Formula  Symmetry  Theory  Interband ε2 (3 eV)  Interband ε2 (5 eV)
Y4Pd15Sn  P4/mmm  r²SCAN  19  10